Simulation summary

We ran r²SCAN with independent particles and HSE06's gap, at 589 nm on tetragonal Ga₂Se₅ (I4/m) and found that its optical birefringence at λ = 589 nm (provided ħω is below the direct bandgap) is 1.229 and its index of refraction at λ = 589 nm (if hν is below the direct bandgap) is 3.84.